Calculated properties

Compound  Symmetry  System  Functional  Remark  Result  experimental value
Sc3Cu3GeSi2  P-62m  -  r2SCAN meta-GGA  -  reflectance (450 nm) 48 %; reflectance (550 nm) 49 %; reflectance (633 nm) 50 %; reflectance (650 nm) 50 %  -
TaNb3N4  Cmm2  -  HSE06 hybrid DFT  doubtful: it includes the strain energy of another functional's geometry  formation energy -1.29 eV per atom  -
Bi1 Hf1 O6 Sb1  P3̄1c  -  r2SCAN meta-GGA  -  field gradient Vzz (O) 7.68 ×10²¹ V/m²; field gradient's asymmetry (O) 0.61; quadrupole coupling size (O) 4.75 MHz; highest NQR line (O) 1.34 MHz  -
Gd3 O12 Sc5  Ia3̄d  -  r2SCAN meta-GGA  -  electrons per atom (filled shells, Gd 5d) 1.1; band centre from the valence band top (filled shells, Gd 5d) -2.09 eV; electrons per atom (filled shells, Gd 4f) 7.1; band centre from the valence band top (filled shells, Gd 4f) -2.21 eV; electrons per atom (filled shells, Sc 3d) 1.2; band centre from the valence band top (filled shells, Sc 3d) -1.90 eV  -
YbCr4Al8  I4/mmm  -  r2SCAN meta-GGA  -  magnetic moment 0.00 μB per atom  -
Al5 Co6 V1  Cmmm  -  r2SCAN meta-GGA  -  states at the Fermi level per eV per atom of its element (V 3d) 0.76; states at the Fermi level per eV per atom of its element (Co 3d) 0.37; states at the Fermi level per eV per atom of its element (Al 3p) 0.14  -
Ca1 Ni1 Ru1 Si2  I4̄m2  constrained to the CaRuPtSi₂ lattice  r2SCAN meta-GGA  -  resistivity times mean free path, ρλ (along c) 14.53 10⁻¹⁶ Ω m²  -
CuVMoS4  P21/c  -  r2SCAN meta-GGA  -  volume 16.6 Å³ per atom  -
F12 Ga3 K2 Li1  R3̄m  -  r2SCAN shifted to the HSE06 gap  -  refractive index at long wavelengths 1.39; electronic permittivity 1.93; refractive index at 589 nm 1.40; birefringence at long wavelengths 0.011; birefringence at 589 nm 0.012; Abbe number 100  -
Ga4 V2 Y1  I4/mmm  -  r2SCAN meta-GGA  -  bulk modulus 102 GPa  -
F3 O3 V2  P1  -  r2SCAN+U  -  elastic constant (C45) 1.9 GPa; elastic constant (C46) -2.3 GPa; elastic constant (C56) -17.8 GPa  -
Ga3 La1  P6₃/mmc  neutral lanthanum-on-gallium antisite defect, 24-atom simulation cell  vdW-DF3-opt2  -  density of states within about 0.4 eV of the Fermi level 0.414 states/eV per atom  -
CdPdAu6  I4/mmm  -  TM  -  volume 17.0 Å³ per atom  -
Ba1 Cr1 I1 O6  P312  -  r2SCAN shifted to the HSE06 gap  -  refractive index at long wavelengths 1.86; electronic permittivity 3.47; refractive index at 589 nm 1.90; birefringence at long wavelengths 0.096; birefringence at 589 nm 0.116; Abbe number 32  -
Ge1 Mg2 P4 Sn1  I4̄  magnesium-on-tin antisite defect, growth conditions most conducive to defect formation  r2SCAN with HSE06 band edges  -  formation energy with Fermi level in mid gap 1.52 eV  -
Cd1 Se8 Zn7  F4̄3m  -  r2SCAN + spin-orbit coupling  -  undoped Seebeck coefficient (900 K) -619 μV/K  -
Al1 Co2 Fe2 Ga1 Ni2  P4̄m2  -  r2SCAN meta-GGA  -  absorption of a small sphere in water (400 to 700 nm) 14 μm²/μm³; absorption of a small sphere in water (700 to 1350 nm) 7.8 μm²/μm³  -
As2 Cd1 Fr4  R3̄m  -  r2SCAN+rVV10 shifted to the HSE06 gap  -  calculated onset above band gap 0.99 eV; onset of direct absorption at 10 per μm 2.29 eV; direct absorption at 589 nm 7.7 per μm; efficiency of an ideal solar cell 0.5 μm thick by direct absorption 9.2 %  -
trolleite (Al₄(PO₄)₃(OH)₃)  -  -  r2SCAN meta-GGA  -  energy above hull 0.0 meV/atom; cohesive energy 5.56 eV/atom; density 3.09 g/cm³  density = 3.115 g/cm³ (trolleite, monoclinic, X-ray density)
TiIr5  F-43m  -  r2SCAN meta-GGA  -  volume 15.5 Å³ per atom  -
ZrAgZn  P-6m2  -  HSE06 hybrid DFT  -  lowest optical phonon at the zone centre (negative if imaginary) 79.80 cm⁻¹  -
Cr2 Cu1 O8 Sr1  P1̄  -  r2SCAN meta-GGA  -  magnetic moment 0.08 μB per atom  -
Ga1 La2 Ni6 Si1  C2/m  -  r2SCAN meta-GGA  -  colour CIELAB (L*) 81; colour CIELAB (a*) 0.00; colour CIELAB (b*) 8; colour CIELAB (C*) 8  -
Co2 Pd1  P6̄2m  -  r2SCAN meta-GGA  -  magnetic moment 1.39 μB per atom  -
LiRuTeO6  P42nm  -  r2SCAN meta-GGA  -  energy above hull 2 meV/atom; cohesive energy 4.28 eV/atom; density 5.78 g/cm³; formation energy with spin-orbit coupling -1.252 eV/atom  -
C2 Hg1 I1 K1 N2  Cmcm  -  r2SCAN and r2SCAN+rVV10  -  highest polar longitudinal frequency 2238 cm-1  -
Sc1 Zn6 Zr2  P6/mmm  -  r2SCAN meta-GGA  -  field gradient Vzz (Sc) -2.82 ×10²¹ V/m²; field gradient's asymmetry (Sc) 0.00; quadrupole coupling size (Sc) 15.0 MHz; highest NQR line (Sc) 3.21 MHz; field gradient Vzz (Zr) -11.4 ×10²¹ V/m²; field gradient's asymmetry (Zr) 0.00  -
La1 Nd3 O6  R3̄  -  HSE06 hybrid DFT  4f levels left out  calculated least direct gap 5.01 eV  -
Ru1 Ta6 W3  P2₁/m  -  r2SCAN meta-GGA  -  elastic constant (C44) 99.1 GPa; elastic constant (C55) 101 GPa; elastic constant (C66) 83.4 GPa; elastic constant (C15) 12.3 GPa; elastic constant (C25) -12.0 GPa; elastic constant (C35) -1.5 GPa  -
Hf7 O16 Ti1  P1̄  start: r²SCAN  GW (G₀W₀@r2SCAN)  -  calculated band gap 5.07 eV  -
Pd2 Pt2 S3 Se1  P4̄m2  -  HSE06 hybrid DFT  -  calculated band gap 0.77 eV  -
Cu5 P1 Pt6  C2/m  -  r2SCAN meta-GGA  -  interband ε2 (3 eV) 13; interband ε2 (5 eV) 6.7  -